{"compound": "amorphous 61.1SiO2·25.7B2O3·13.2P2O5", "method": "r2SCAN with HSE06's shift", "remark": "a learned potential made the glass", "calculated Tauc gap [eV]": 7.687, "refractive index n at λ = 633 nm": 1.465}
{"compound": "amorphous 88.9TiO2·11.1Ta2O5", "method": "r2SCAN with HSE06's shift", "remark": "a learned potential made the glass", "calculated Tauc gap [eV]": 4.03, "refractive index n at λ = 633 nm": 2.387}
{"compound": "amorphous Ge31Te16Se53", "method": "r2SCAN with HSE06's shift", "remark": "a learned potential made the glass; this method failed a lab check: Tauc gap, between like materials", "calculated Tauc gap [eV]": 1.139}
{"compound": "amorphous Ge37Te34Se29", "method": "r2SCAN with HSE06's shift", "remark": "a learned potential made the glass; this method failed a lab check: Tauc gap, between like materials", "calculated Tauc gap [eV]": 0.827}
{"compound": "amorphous 29Nb2O5·71TeO2", "method": "r2SCAN with HSE06's shift", "remark": "a learned potential made the glass", "calculated Tauc gap [eV]": 3.637, "refractive index n at λ = 633 nm": 2.213}
{"compound": "amorphous Al50Hf39Sc11 oxynitride with 47% N", "method": "r2SCAN with HSE06's shift", "remark": "a learned potential made the glass", "calculated Tauc gap [eV]": 3.72, "refractive index n at λ = 633 nm": 2.182}
{"compound": "amorphous Si11Se89", "method": "r2SCAN with HSE06's shift", "remark": "a learned potential made the glass; this method failed a lab check: Tauc gap, between like materials", "calculated Tauc gap [eV]": 1.592}
{"compound": "amorphous 62.6SiO2·25.7GeO2·11.7Na2O", "method": "r2SCAN with HSE06's shift", "remark": "a learned potential made the glass", "calculated Tauc gap [eV]": 5.624, "refractive index n at λ = 633 nm": 1.517}
{"compound": "amorphous 36.1La2O3·63.9TiO2", "method": "r2SCAN with HSE06's shift", "remark": "a learned potential made the glass", "calculated Tauc gap [eV]": 4.588, "refractive index n at λ = 633 nm": 2.146}
{"compound": "amorphous Ge16Sb48Te16Se20", "method": "r2SCAN with HSE06's shift", "remark": "a learned potential made the glass; this method failed a lab check: Tauc gap, between like materials", "calculated Tauc gap [eV]": 0.426}
{"compound": "amorphous 70GeO2·30ZrO2", "method": "r2SCAN with HSE06's shift", "remark": "a learned potential made the glass", "calculated Tauc gap [eV]": 5.018, "refractive index n at λ = 633 nm": 1.817}
{"compound": "amorphous 65.2HfO2·24.3GeO2·10.5Ta2O5", "method": "r2SCAN with HSE06's shift", "remark": "a learned potential made the glass", "calculated Tauc gap [eV]": 5.049, "refractive index n at λ = 633 nm": 2.025}